PET-OMAD-S (machine-learned potential) gives tetragonal Cu2HgSiS4 (space group I-42m, No. 121) a volume of the unit cell of 299.9 Å³, a number of atoms in the cell of 16 and a volume per atom of 18.74 Å³.

r²SCAN gives delafossite AgAlO2 (space group R-3m, No. 166) a unit cell volume (hexagonal axes) of 132.0 Å³ and a number of atoms in the cell of 12.

GGA-PBEsol gives MgAg2SnS4 (space group P-42m) a unit-cell volume (8 atoms) of 185.5 Å³.

r2SCAN+rVV10 gives Rb3KS2 (space group P42/mcm) a unit-cell volume of 442.9 Å³ and a number of atoms in the cell of 12.

r²SCAN gives hexagonal YScCSe (space group P-6m2, No. 187) a unit cell volume of 146.7 Å³ and a number of atoms in the cell of 8.

r²SCAN predicts that monoclinic Na3PaSn2S6 (space group C2/m, No. 12) has a volume of the unit cell (Z = 2) of 571.4 Å³.

vdW-DF-C09 predicts that monoclinic CsTaI6 (space group C2/m, No. 12) has a volume of the conventional unit cell of 658.0 Å³ and a number of atoms in the cell of 16.

r²SCAN predicts that orthorhombic La3YBi4 (space group Cmmm, No. 65) has a cell volume V (Z = 2) of 568.9 Å³.